Calculated properties

When the (100) surface of Sr3Ir4Pb13 (Pm-3n) is calculated with r²SCAN, the WF is 3.4 eV.
When LiYMg2S4 (P2/m, monoclinic) is calculated with r²SCAN, the formation energy relative to the convex hull is 26 meV atom⁻¹, the cohesive energy (E_coh) is 4.49 eV atom⁻¹ and the density ρ is 2.99 g/cm3.
When Bi4Ge3O12 (bismuth germanate) (I4/mmm, tetragonal) (+3% uniaxial deformation along [110]) is calculated with HSE06+D3(BJ), the calculated E_g (direct) is 3.113 eV and the median photon energy of the optical transitions is 7.886 eV. In experiments on unstrained Bi4Ge3O12 (eulytite, I-43d), the band gap is 4.1 eV (298 K, approximate value).
We ran r2SCAN+rVV10 on C11H10O2 (P21) and found that its electron density-of-states effective mass is 4.5 m_e, its effective density of states in the conduction band at 300 K is 2.4e+20 per cm³, its energy separation to the next conduction band is 0.15 eV, its effective mass (holes) is 6.4 m_e, its effective hole mass for density of states calculations is 8.1 m_e and its valence-band effective DOS at 300 K is 5.8e+20 per cm³.